Calculated properties

Calculations on MnAu14Sn (space group P4/mmm) with DFT-HSE06 (remark: doubtful: it includes the strain energy of another functional's geometry) yield an energy of formation of -0.07 eV per atom.

Calculations on Heusler ZrPd2Al with RPA@r2SCAN yield an energy of formation of -0.84 eV per atom.

Calculations on Fe3CuAl2 (space group Amm2) with DFT-PBEsol yield an energy of formation of -0.16 eV per atom.

With DFT-r2SCAN, we obtain for Au3Ag2In (space group P2/m) an energy of formation of -0.11 eV per atom.

Calculations on K2AuGaF6 (space group C2/m) with PET-MAD-S 1.6 (machine-learned potential) yield an energy of formation of -2.54 eV per atom.

Calculations on PrCuGe2 (space group Cmcm) with DFT-r2SCAN yield an energy of formation of -0.65 eV per atom.

With DFT-r2SCAN, we obtain for V12FeGe3 (space group Pmmm) an energy of formation of -0.30 eV per atom.

Calculations on La6Mg23Ir (space group Fm-3m) with DFT-r2SCAN yield an energy of formation of -0.18 eV per atom.

Calculations on HfTe (space group R-3m) with rev-vdW-DF2 yield an energy of formation of -0.34 eV per atom.

With PET-MAD-S 1.6 (machine-learned potential), we obtain for Y4Sc2C3 (space group C2/m) an energy of formation of -0.49 eV per atom.

Calculations on Ir4SbAs3S4 (space group R3) with PET-OMat-S (machine-learned potential) yield an energy of formation of -0.52 eV per atom.

With r2SCAN+D3(BJ), we obtain for CaH2 (space group P42/mnm) an energy of formation of -0.57 eV per atom. In experiments on CaH2 (orthorhombic, C29 type, Pnma), the formation enthalpy is -45.1 kcal/mol.

With r2SCAN+U, we obtain for Ba6Co7F26 (space group Cm) an energy of formation of -3.22 eV per atom.

Calculations on ScCoPdIn (space group F-43m) with DFT-PBEsol yield an energy of formation of -0.52 eV per atom.

Calculations on ordered CdS0.25Te0.75 (space group R3m) with r2SCAN+D4 (remark: doubtful: it includes the strain energy of another functional's geometry) yield an energy of formation of -0.57 eV per atom.

With DFT (LDA), we obtain for In5SnSb3Te (space group P1) (remark: doubtful: it includes the strain energy of another functional's geometry) an energy of formation of -0.10 eV per atom.